DFT results

Y$_{3}$SbO$_{3}$ in C2/m by HSE06+SOC → intrinsic conductivity normalised by the scattering time τ along the axis of highest σ at 600 K 0.0084 ×10¹⁸ per Ω m s, intrinsic conductivity normalised by the scattering time τ along the axis of highest σ at 900 K 0.28 ×10¹⁸ per Ω m s, undoped σ/τ along the second-best conducting axis at 600 K 0.00066 ×10¹⁸ per Ω m s, undoped σ/τ along the second-best conducting axis at 900 K 0.018 ×10¹⁸ per Ω m s, σ$_{3}$/τ (undoped, 600 K) 0.00017 ×10¹⁸ per Ω m s, σ$_{3}$/τ (undoped, 900 K) 0.0051 ×10¹⁸ per Ω m s
BiSc3S6 in P21/m by HSE06+SOC → intrinsic conductivity normalised by the scattering time τ along the axis of highest σ at 900 K 4.5e-05 ×10¹⁸ per Ω m s, undoped σ/τ along the second-best conducting axis at 900 K 2.3e-05 ×10¹⁸ per Ω m s, σ$_{3}$/τ (undoped, 900 K) 1.1e-05 ×10¹⁸ per Ω m s
GeAsSe in Pnna by r2SCAN+SOC → a-axis electrical conductivity per relaxation time σ/τ of the undoped material at 900 K 0.00026 ×10¹⁸ per Ω m s, intrinsic σ/τ along b at 900 K 0.00024 ×10¹⁸ per Ω m s, σ$_{cc}$/τ at zero doping and T = 900 K 0.00026 ×10¹⁸ per Ω m s
SrZnSi in P63/mmc by HSE06+SOC → undoped conductivity σ divided by scattering time τ at room temperature 31 ×10¹⁸ per Ω m s, undoped conductivity σ divided by scattering time τ at 600 K 35 ×10¹⁸ per Ω m s, undoped conductivity σ divided by scattering time τ at 900 K 41 ×10¹⁸ per Ω m s
orthorhombic Ca$_{2}$Sn by HSE06+SOC → σ$_{cc}$/τ at zero doping and T = 300 K 0.00062 ×10¹⁸ per Ω m s, σ$_{cc}$/τ at zero doping and T = 600 K 0.089 ×10¹⁸ per Ω m s, σ$_{cc}$/τ at zero doping and T = 900 K 0.58 ×10¹⁸ per Ω m s
BaLaCuTeSe$_{2}$ in Cmcm by HSE06+SOC → undoped conductivity σ divided by scattering time τ at 900 K 0.00030 ×10¹⁸ per Ω m s
Sc$_{4}$GeTe$_{4}$ in C2/m by HSE06+SOC → σ$_{3}$/τ (undoped, 300 K) 24 ×10¹⁸ per Ω m s, σ$_{3}$/τ (undoped, 600 K) 26 ×10¹⁸ per Ω m s, σ$_{3}$/τ (undoped, 900 K) 29 ×10¹⁸ per Ω m s
ordered CdSnSb$_{1.5}$P$_{0.5}$ in C2 by HSE06+SOC → σ$_{3}$/τ (undoped, 300 K) 0.0036 ×10¹⁸ per Ω m s, σ$_{3}$/τ (undoped, 600 K) 0.13 ×10¹⁸ per Ω m s, σ$_{3}$/τ (undoped, 900 K) 0.49 ×10¹⁸ per Ω m s
Ba$_{6}$Hf$_{5}$S$_{16}$ in I4/mmm by r2SCAN+SOC (remark: The undoped crystal's own electrons and holes change the coefficient by 10 μV/K or more up to 10¹⁹ per cm³ at 900 K, and the second set's often at heavier doping and lower temperature too. Those values, of which some even have their sign reversed, hang on the gap, and on giving electrons and holes the same relaxation time. r2SCAN usually makes a gap too narrow. HSE06 gives these bands a gap of 1.32 eV) → a-axis electrical conductivity per relaxation time σ/τ of the undoped material at 600 K 0.0037 ×10¹⁸ per Ω m s, a-axis electrical conductivity per relaxation time σ/τ of the undoped material at 900 K 0.097 ×10¹⁸ per Ω m s
CuSnSbSe$_{3}$ in P2$_{1}$/m by r2SCAN+SOC (remark: The undoped crystal's own electrons and holes change the coefficient by 10 μV/K or more up to 10¹⁹ per cm³ at 600 K and up to 10²⁰ at 900 K, and the second set's often at heavier doping and lower temperature too. Those values, of which some even have their sign reversed, hang on the gap, and on giving electrons and holes the same relaxation time. r2SCAN usually makes a gap too narrow. HSE06 gives these bands a gap of 0.66 eV) → σ$_{3}$/τ (undoped, 300 K) 0.00051 ×10¹⁸ per Ω m s, σ$_{3}$/τ (undoped, 600 K) 0.086 ×10¹⁸ per Ω m s, σ$_{3}$/τ (undoped, 900 K) 0.61 ×10¹⁸ per Ω m s
LiAgV$_{2}$O$_{4}$F$_{4}$ in P2/c by r2SCAN+SOC (remark: The holes are so heavy that they may hop rather than move in bands, which the calculation assumes) → intrinsic conductivity normalised by the scattering time τ along the axis of highest σ at 900 K 8.4e-05 ×10¹⁸ per Ω m s, undoped σ/τ along the second-best conducting axis at 900 K 2.3e-05 ×10¹⁸ per Ω m s, σ$_{3}$/τ (undoped, 900 K) 4.2e-06 ×10¹⁸ per Ω m s
Ag$_{2}$SiSe$_{3}$ in Cmc2$_{1}$ by r2SCAN+SOC (remark: The undoped crystal's own electrons and holes change the coefficient by 10 μV/K or more up to 10¹⁸ per cm³ at 900 K, and the second set's often at heavier doping and lower temperature too. Those values hang on the gap, and on giving electrons and holes the same relaxation time. r2SCAN usually makes a gap too narrow. HSE06 gives these bands a gap of 1.47 eV) → undoped conductivity σ divided by scattering time τ at 600 K 0.00050 ×10¹⁸ per Ω m s, undoped conductivity σ divided by scattering time τ at 900 K 0.018 ×10¹⁸ per Ω m s
YPS in Pnma by r2SCAN+SOC (remark: The undoped crystal's own electrons and holes change the coefficient by 10 μV/K or more up to 10¹⁹ per cm³ at 600 K and up to 10²⁰ at 900 K, and the second set's often at heavier doping and lower temperature too. Those values, of which some even have their sign reversed, hang on the gap, and on giving electrons and holes the same relaxation time. r2SCAN usually makes a gap too narrow. HSE06 gives these bands a gap of 0.89 eV) → undoped conductivity σ divided by scattering time τ at room temperature 0.00024 ×10¹⁸ per Ω m s, undoped conductivity σ divided by scattering time τ at 600 K 0.095 ×10¹⁸ per Ω m s, undoped conductivity σ divided by scattering time τ at 900 K 0.85 ×10¹⁸ per Ω m s
Cu4SiP8 in I41/a by HSE06+SOC → undoped conductivity σ divided by scattering time τ at 900 K 0.00011 ×10¹⁸ per Ω m s
ordered Ba$_{0.5}$Sr$_{0.25}$Ca$_{0.25}$Te in P2/m by r2SCAN+SOC → undoped conductivity σ divided by scattering time τ at 900 K 0.00029 ×10¹⁸ per Ω m s
Cu$_{2}$CdGeTe$_{3}$Se in Cm by r2SCAN+SOC (remark: The undoped crystal's own electrons and holes change the coefficient by 10 μV/K or more up to 10¹⁹ per cm³ at 300 K, up to 10²⁰ at 600 K and up to 10²⁰ at 900 K, and the second set's often at heavier doping and lower temperature too. Those values, of which some even have their sign reversed, hang on the gap, and on giving electrons and holes the same relaxation time. r2SCAN usually makes a gap too narrow. HSE06 gives these bands a gap of 0.52 eV) → σ$_{3}$/τ (undoped, 300 K) 0.40 ×10¹⁸ per Ω m s, σ$_{3}$/τ (undoped, 600 K) 1.5 ×10¹⁸ per Ω m s, σ$_{3}$/τ (undoped, 900 K) 3.3 ×10¹⁸ per Ω m s
BaCa$_{2}$Sb$_{2}$ in P-3m1 by r2SCAN+SOC (remark: The undoped crystal's own electrons and holes change the coefficient by 10 μV/K or more up to 10¹⁸ per cm³ at 900 K, and the second set's often at heavier doping and lower temperature too. Those values hang on the gap, and on giving electrons and holes the same relaxation time. r2SCAN usually makes a gap too narrow. HSE06 gives these bands a gap of 1.62 eV) → undoped conductivity σ divided by scattering time τ at 900 K 0.0018 ×10¹⁸ per Ω m s
IrP2 in P21/c by r2SCAN+SOC (remark: The undoped crystal's own electrons and holes change the coefficient by 10 μV/K or more up to 10¹⁹ per cm³ at 900 K, and the second set's often at heavier doping and lower temperature too. Those values hang on the gap, and on giving electrons and holes the same relaxation time. r2SCAN usually makes a gap too narrow. HSE06 gives these bands a gap of 1.17 eV) → undoped conductivity σ divided by scattering time τ at 600 K 0.0049 ×10¹⁸ per Ω m s, undoped conductivity σ divided by scattering time τ at 900 K 0.10 ×10¹⁸ per Ω m s
Al2SiS in I-42d by r2SCAN+SOC → a-axis electrical conductivity per relaxation time σ/τ of the undoped material at 900 K 0.0021 ×10¹⁸ per Ω m s, σ$_{cc}$/τ at zero doping and T = 900 K 0.0024 ×10¹⁸ per Ω m s
ZrP$_{2}$ in Pnma by HSE06+SOC → σ$_{cc}$/τ at zero doping and T = 300 K 51 ×10¹⁸ per Ω m s, σ$_{cc}$/τ at zero doping and T = 600 K 52 ×10¹⁸ per Ω m s, σ$_{cc}$/τ at zero doping and T = 900 K 54 ×10¹⁸ per Ω m s
orthorhombic perovskite CaZrS$_{3}$ by r2SCAN+SOC → undoped conductivity σ divided by scattering time τ at 900 K 0.00072 ×10¹⁸ per Ω m s
PtSe2 in R-3m by HSE06+SOC → undoped conductivity σ divided by scattering time τ at 600 K 0.011 ×10¹⁸ per Ω m s, undoped conductivity σ divided by scattering time τ at 900 K 0.22 ×10¹⁸ per Ω m s
Ca$_{2}$AgScTe$_{4}$ in P2/m by r2SCAN+SOC (remark: The undoped crystal's own electrons and holes change the coefficient by 10 μV/K or more up to 10¹⁹ per cm³ at 600 K and up to 10²⁰ at 900 K, and the second set's often at heavier doping and lower temperature too. Those values, of which some even have their sign reversed, hang on the gap, and on giving electrons and holes the same relaxation time. r2SCAN usually makes a gap too narrow. HSE06 gives these bands a gap of 0.77 eV) → intrinsic conductivity normalised by the scattering time τ along the axis of highest σ at room temperature 0.0075 ×10¹⁸ per Ω m s, intrinsic conductivity normalised by the scattering time τ along the axis of highest σ at 600 K 0.45 ×10¹⁸ per Ω m s, intrinsic conductivity normalised by the scattering time τ along the axis of highest σ at 900 K 2.1 ×10¹⁸ per Ω m s, undoped σ/τ along the second-best conducting axis at room temperature 0.0038 ×10¹⁸ per Ω m s, undoped σ/τ along the second-best conducting axis at 600 K 0.23 ×10¹⁸ per Ω m s, undoped σ/τ along the second-best conducting axis at 900 K 1.1 ×10¹⁸ per Ω m s
AgNbO(SeO3)2 in Cmcm by r2SCAN+SOC (remark: The holes are so heavy that they may hop rather than move in bands, which the calculation assumes) → undoped conductivity σ divided by scattering time τ at 900 K 0.00035 ×10¹⁸ per Ω m s
TaO$_{2}$ in Pbca by r2SCAN+SOC (remark: The undoped crystal's own electrons and holes change the coefficient by 10 μV/K or more up to 10²¹ per cm³ at 300 K, up to 10²¹ at 600 K and up to 10²¹ at 900 K, and the second set's often at heavier doping and lower temperature too. Those values, of which some even have their sign reversed, hang on the overlap, and on giving electrons and holes the same relaxation time. r2SCAN can close a real gap) → σ$_{cc}$/τ at zero doping and T = 300 K 3.7 ×10¹⁸ per Ω m s, σ$_{cc}$/τ at zero doping and T = 600 K 10 ×10¹⁸ per Ω m s, σ$_{cc}$/τ at zero doping and T = 900 K 18 ×10¹⁸ per Ω m s
SnTe in Pnma by HSE06+SOC → a-axis electrical conductivity per relaxation time σ/τ of the undoped material at 600 K 0.35 ×10¹⁸ per Ω m s, a-axis electrical conductivity per relaxation time σ/τ of the undoped material at 900 K 2.0 ×10¹⁸ per Ω m s, intrinsic σ/τ along b at room temperature 0.0015 ×10¹⁸ per Ω m s, intrinsic σ/τ along b at 600 K 0.14 ×10¹⁸ per Ω m s, intrinsic σ/τ along b at 900 K 0.80 ×10¹⁸ per Ω m s
LaCuMg$_{2}$S$_{4}$ in Cmcm by r2SCAN+SOC → a-axis electrical conductivity per relaxation time σ/τ of the undoped material at 900 K 0.00069 ×10¹⁸ per Ω m s, intrinsic σ/τ along b at 900 K 0.00063 ×10¹⁸ per Ω m s, σ$_{cc}$/τ at zero doping and T = 900 K 0.00046 ×10¹⁸ per Ω m s
Dy2CdGe2 in P4/mbm by r2SCAN+SOC (remark: The undoped crystal's own electrons and holes change the coefficient by 10 μV/K or more up to 10²¹ per cm³ at 300 K, up to 10²¹ at 600 K and up to 10²¹ at 900 K, and the second set's often at heavier doping and lower temperature too. Those values hang on the overlap, and on giving electrons and holes the same relaxation time. r2SCAN can close a real gap. In the DFT code and without spin-orbit coupling, HSE06 gives these bands no gap) → undoped conductivity σ divided by scattering time τ at room temperature 180 ×10¹⁸ per Ω m s, undoped conductivity σ divided by scattering time τ at 600 K 180 ×10¹⁸ per Ω m s, undoped conductivity σ divided by scattering time τ at 900 K 170 ×10¹⁸ per Ω m s
ordered Mg$_{0.4}$Cd$_{0.6}$Se in I-4m2 by r2SCAN+SOC → a-axis electrical conductivity per relaxation time σ/τ of the undoped material at 900 K 0.00012 ×10¹⁸ per Ω m s, σ$_{cc}$/τ at zero doping and T = 900 K 0.00010 ×10¹⁸ per Ω m s
C12H2AgBr2N4 in P-1 by r2SCAN+SOC (remark: The undoped crystal's own electrons and holes change the coefficient by 10 μV/K or more up to 10¹⁸ per cm³ at 300 K, up to 10²⁰ at 600 K and up to 10²⁰ at 900 K, and the second set's often at heavier doping and lower temperature too. Those values hang on the gap, and on giving electrons and holes the same relaxation time. r2SCAN usually makes a gap too narrow. HSE06 gives these bands a gap of 0.55 eV) → σ$_{3}$/τ (undoped, 300 K) 0.0039 ×10¹⁸ per Ω m s, σ$_{3}$/τ (undoped, 600 K) 0.17 ×10¹⁸ per Ω m s, σ$_{3}$/τ (undoped, 900 K) 0.57 ×10¹⁸ per Ω m s
SnGe4Te4Se in R3m by HSE06+SOC → a-axis electrical conductivity per relaxation time σ/τ of the undoped material at room temperature 3.1e-05 ×10¹⁸ per Ω m s, a-axis electrical conductivity per relaxation time σ/τ of the undoped material at 600 K 0.033 ×10¹⁸ per Ω m s, a-axis electrical conductivity per relaxation time σ/τ of the undoped material at 900 K 0.45 ×10¹⁸ per Ω m s
Ge$_{3}$Te$_{2}$Se in C2/m by r2SCAN+SOC (remark: The undoped crystal's own electrons and holes change the coefficient by 10 μV/K or more up to 10¹⁸ per cm³ at 300 K, up to 10¹⁹ at 600 K and up to 10²⁰ at 900 K, and the second set's often at heavier doping and lower temperature too. Those values hang on the gap, and on giving electrons and holes the same relaxation time. r2SCAN usually makes a gap too narrow. HSE06 gives these bands a gap of 0.31 eV) → σ$_{3}$/τ (undoped, 300 K) 0.36 ×10¹⁸ per Ω m s, σ$_{3}$/τ (undoped, 600 K) 2.9 ×10¹⁸ per Ω m s, σ$_{3}$/τ (undoped, 900 K) 8.7 ×10¹⁸ per Ω m s